First-principles data

When a freestanding sheet of PbAt$_2$ (bilayer, parallel stacking, At above subsurface At) is calculated with rev-vdW-DF2, the bilayer E$_{bind}$ per unit area is 0.201 J m⁻².